DFT results

r²SCAN+U predicts that double perovskite La$_{2}$MnCrO$_{6}$ (remark: elastically unstable) has a 46 component of the elastic stiffness tensor in Voigt notation of -20.3 GPa.
r²SCAN+rVV10 gives C$_{17}$H$_{13}$NO$_{4}$Ti (space group P2$_{1}$, #4) a Ti quadrupolar coupling constant C$_{Q}$ (absolute value) of 13.5 MHz and a highest zero-field quadrupole resonance frequency of the Ti nuclei of 2.86 MHz.
r²SCAN+U shifted to the HSE06 gap predicts that Sr$_{2}$CrO$_{4}$Cl (space group Pbcm, #57) has a long-wavelength index of refraction of 1.83, an optical dielectric constant of 3.34, a refractive index at a wavelength of 589 nm of 1.87, a birefringence in the long-wavelength limit of 0.034, a birefringence at 589 nm of 0.032 and a direct absorption edge (α = 1 μm⁻¹) of 2.55 eV.
DFT (r2SCAN) predicts that LaIn$_{4}$ (space group Cmmm, #65) (spin-orbit: if heavy) has a lowest principal value of ρ$_{e}$-ph at 300 K from r2SCAN with any correction for spin-orbit interaction of 27.47 uOhm cm, a r2SCAN electrical resistivity anisotropy ratio (max/min, including any SOC correction) of 1.45, a r2SCAN Ziman electron-phonon resistivity at 77 K, SOC-corrected where applicable of 7.73 uOhm cm, a temperature coefficient of the phonon-limited resistivity at 300 K (r2SCAN, with any spin-orbit correction) of 0.340 % per K, a Drude relaxation time at 300 K of 7.08 fs and a r2SCAN plasma frequency of 4.48 eV.